Computed values

TaMoSi (space group P6̄2m) by HSE06 => unit-cell volume (9 atoms) 136.0 Å³
Hf₄ZrTi₃O₄ (space group Cm) by r2SCAN => unit-cell volume 341.0 Å³, number of atoms in the cell 24